Pb2Ti3O8 (space group C2/m) (temperature: 300, carriers: electrons, doping: 19) was studied in r²SCAN, where its AMSET electron mobility along the second-best axis at room temperature equals 14 cm2/V·s, its POP share of the total electron scattering rate at room temperature (pure crystal) equals 99 %, its polar optical phonon scattering rate of electrons in the pure crystal at room temperature equals 90.5 per ps, its electron mobility at n = 10¹⁹ cm⁻³ and 300 K (AMSET) equals 16 cm2/V·s, its electrical conductivity at an electron concentration of 10¹⁹ cm⁻³ and 300 K (AMSET) equals 25 S/cm and its AMSET power factor at room temperature and optimal electron doping along the most favourable axis equals 7.8 μW/(cm K²).